| crystal | space group | system | method | result |
|---|---|---|---|---|
| Ge1 O4 Zn2 | R-3, No. 148 | - | PET-OMAD-S+D3(BJ) (machine-learned potential) | lowest zone-centre optic mode frequency (negative when imaginary) 60.53 1/cm |
| D022 VAl3 | I4/mmm | -0.5% biaxial strain in the (110) plane | MACE-MPA-0 (machine-learned potential) | lowest zone-centre optic mode frequency (negative when imaginary) 200.9 1/cm |
| Cd1 Sn1 Sr1 | P6$_{3}$mc, No. 186 | - | HSE06 hybrid DFT | lowest zone-centre optic mode frequency (negative when imaginary) 67.67 1/cm |
| Al1 B1 Cr2 | P6$_{3}$/mmc, No. 194 | -1.6% uniaxial strain along [11-20] | DFT (PBEsol) | lowest zone-centre optic mode frequency (negative when imaginary) 113.9 1/cm |
| VGeP | P4/nmm | - | DFT (PBEsol) | lowest zone-centre optic mode frequency (negative when imaginary) 114.5 1/cm |
| Hf1 Pt1 S1 Se3 | P3m1, No. 156 | at 1.5 GPa | r2SCAN+rVV10 | lowest zone-centre optic mode frequency (negative when imaginary) 28.85 1/cm |
| Cu1 Sc1 Se2 | I-42d, No. 122 | - | SG4 | lowest zone-centre optic mode frequency (negative when imaginary) 28.22 1/cm |
| Ba1 Mn2 Sn2 | I4/mmm, No. 139 | +0.75% shear strain between [100] and [001] | MACE-MPA-0 (machine-learned potential) | lowest zone-centre optic mode frequency (negative when imaginary) 30.60 1/cm |
| Mg1 O1 | R3m, No. 160 | on the lattice of ZnO | DFT (PBEsol) | lowest zone-centre optic mode frequency (negative when imaginary) 95.42 1/cm |
| Ga3Al2P2Sb3 | R3m | -0.5% biaxial strain in the (0001) plane | r2SCAN meta-GGA | lowest zone-centre optic mode frequency (negative when imaginary) 37.99 1/cm |
| Co4 Zn1 | I4/m, No. 87 | at 12 GPa | PET-OMat-S (machine-learned potential) | lowest zone-centre optic mode frequency (negative when imaginary) 196.9 1/cm |
| N2 O8 Sn1 Sr1 | C2/m, No. 12 | - | SevenNet-l3i5 (machine-learned potential) | lowest zone-centre optic mode frequency (negative when imaginary) -56.19 1/cm |
| B1 In1 Li2 S4 | I-4, No. 82 | - | PET-OMat-S (machine-learned potential) | lowest zone-centre optic mode frequency (negative when imaginary) 107.7 1/cm |
| Cd6STe5 | P-3m1 | - | r2SCAN meta-GGA | lowest zone-centre optic mode frequency (negative when imaginary) -63.18 1/cm |
| LiAg2Si | Fm-3m | - | MACE-MPA-0 (machine-learned potential) | lowest zone-centre optic mode frequency (negative when imaginary) 92.61 1/cm |
| Ba1 Cd1 O1 Se1 | P6$_{3}$mc, No. 186 | - | PET-OMAD-S+D3(BJ) (machine-learned potential) | lowest zone-centre optic mode frequency (negative when imaginary) 44.71 1/cm; mean κ$_{lat}$ (T = 300 K) 2.882 W m⁻¹ K⁻¹; in-plane (⊥ c) lattice thermal conductivity at room temperature 3.229 W m⁻¹ K⁻¹; c-axis component of the lattice thermal conductivity tensor at room temperature 2.188 W m⁻¹ K⁻¹; isotopically pure lattice thermal conductivity κ$_{pure}$ at room temperature, averaged over x, y and z 2.909 W m⁻¹ K⁻¹ |